DFT results

We ran Hartree-Fock on Cd₂Mg₂ZnSe₅ (R3m, rhombohedral) and found that its unit-cell volume (hexagonal axes) is 856.1 Å³ and its number of atoms in the cell is 30.

We ran DFT-r2SCAN on TbTaO4 (P2/c) and found that its unit-cell volume is 148.1 Å³ and its number of formula units Z is 2.

When PCl₃ (phosphorus(III) chloride) (Pnma, orthorhombic) is calculated with r2SCAN+rVV10, the unit-cell volume (16 atoms) is 434.4 Å³ and the volume per atom is 27.15 Å³.

We ran DFT-r2SCAN on Ga₃AlP₃Sb (Pmm2, orthorhombic) and found that its unit-cell volume is 178.4 Å³ and its number of formula units Z is 1.

We ran r2SCAN+rVV10 on Cs₄MgGe₃Cl₁₂ (R3m, rhombohedral) and found that its unit-cell volume (hexagonal axes, 60 atoms) is 1736 Å³.

We ran GFN1-xTB (tight binding) on Ga2InPAs2 (Imm2) and found that its unit-cell volume (Z = 2) is 287.8 Å³.

When ZrTiMoSi₆ (P2, monoclinic) is calculated with DFT-PBE, the unit-cell volume is 133.0 Å³ and the number of formula units Z is 1.

We ran r2SCAN+rVV10 on MgAuInSe₂ (P-3, trigonal) and found that its unit-cell volume (Z = 16) is 1842 Å³ and its volume per atom is 23.02 Å³.

When SrIBr (Pnma) is calculated with r2SCAN+rVV10, the unit-cell volume (12 atoms) is 453.7 Å³.

We ran DFT-r2SCAN on VW (Pm-3m, cubic) and found that its unit-cell volume is 28.82 Å³, its number of formula units Z is 1 and its volume per atom is 14.41 Å³.

When defect chalcopyrite zinc selenogallate is calculated with DFT (LDA), the unit-cell volume is 316.4 Å³, the number of formula units Z is 2 and the volume per atom is 22.60 Å³.

We ran r2SCAN+D4 on Sr₅AgO₆ (C2/m, monoclinic) and found that its unit-cell volume is 393.5 Å³ and its number of atoms in the cell is 24.

We ran DFT-PBEsol on AgCNS (C2/c) and found that its unit-cell volume is 552.0 Å³ and its number of atoms in the cell is 32.

We ran GFN1-xTB (tight binding) on VMo₃SSe₇ (Pm, monoclinic) (remark: doubtful: it relaxed to a cell whose proportions differ from the given one's by over 8%) and found that its unit-cell volume is 224.4 Å³ and its number of formula units Z is 1.

We ran DFT-r2SCAN on CsIr2In9 (P6/mmm) and found that its unit-cell volume is 304.8 Å³ and its number of formula units Z is 1.

When La2MnPd3P4 (P-4m2) is calculated with DFT-r2SCAN (remark: not the ground state), the unit-cell volume is 181.9 Å³ and the number of formula units Z is 1.

We ran DFT-r2SCAN on PdCu₃Zn₄ (I4/mmm, tetragonal) and found that its unit-cell volume (16 atoms) is 206.1 Å³ and its volume per atom is 12.88 Å³.

We ran r2SCAN+D3(BJ) on AsSBr (P2₁/m, monoclinic) and found that its unit-cell volume (6 atoms) is 153.1 Å³.

When Na₂Sn₃GeTe₆ (C2/m, monoclinic) is calculated with PET-OMAD-S (machine-learned potential), the unit-cell volume is 696.8 Å³ and the number of formula units Z is 2.

When wurtzite cadmium(II) telluride (P6₃mc, hexagonal) is calculated with HSE06+D3, the unit-cell volume is 134.0 Å³, the number of formula units Z is 2 and the volume per atom is 33.50 Å³.

We ran PET-OMat-S (machine-learned potential) on Ti₂MnRh₂AuGa₂ (P-4m2, tetragonal) and found that its unit-cell volume is 116.1 Å³ and its number of formula units Z is 1.

We ran DFT-PBEsol on GaAlN2 (Pmn21) and found that its unit-cell volume is 87.28 Å³ and its number of formula units Z is 2.

We ran DFT-r2SCAN on BaZn₂Sb₂ (P4/nmm, tetragonal) and found that its unit-cell volume (Z = 2) is 265.7 Å³.

We ran DFT-r2SCAN on In₄Sn₃O₁₂ (P-1, triclinic) and found that its unit-cell volume (Z = 2) is 462.8 Å³.